Te33.33O66.67 glass, Ag at an interstitial site (Ag(i)) | HSE06 (remark: this method missed its lab check; a learned potential made the glass) | spread (1σ) across sites of the vertical defect level above Ev for charge +2 to +1: 0.18 eV | spread (1σ) across sites of the vertical defect level above Ev for charge 0 to +1: 0.72 eV | spread (1σ) across sites of the vertical defect level above Ev for charge 0 to -1: 0.65 eV | spread (1σ) across sites of the vertical defect level above Ev for charge -1 to 0: 0.07 eV
amorphous Si3N4, Au on Si's site | HSE06 (remark: this method missed its lab check in oxides; a learned potential made the glass; only 3 of 6 sites gave a value) | spread (1σ) across sites of the vertical defect level above Ev for charge -1 to 0: 0.11 eV
amorphous Al2O3, interstitial Al | HSE06 (remark: this method missed its lab check; a learned potential made the glass; only 2 of 6 sites gave a value) | spread (1σ) across sites of the vertical defect level above Ev for charge +2 to +1: 0.53 eV
La18.18Hf18.18O63.64 glass, vacant O site (VO) | HSE06 (remark: this method missed its lab check; a learned potential made the glass) | spread (1σ) across sites of the vertical defect level above Ev for charge +2 to +1: 0.12 eV | spread (1σ) across sites of the vertical defect level above Ev for charge +1 to +2: 0.31 eV | spread (1σ) across sites of the vertical defect level above Ev for charge +1 to 0: 0.26 eV | spread (1σ) across sites of the vertical defect level above Ev for charge 0 to +1: 0.35 eV | spread (1σ) across sites of the vertical defect level above Ev for charge -1 to 0: 0.28 eV | spread (1σ) across sites of the vertical defect level above Ev for charge -2 to -1: 0.28 eV